## chalcopyrite ZnSiAs2 (I-42d)
a photodiode's simulation (drift-diffusion, with HSE06's gap and carriers and r²SCAN+rVV10's spectrum) results
bandwidth-efficiency product (BEP): 0.00 GHz
quantum efficiency under 850 nm illumination: 0.00 %